DFT results

FeOsSi2 (iron osmium silicide) (space group P21) by r2SCAN, Reuss's bound at 300 K => B_R (300 K, r2SCAN) 209.3 GPa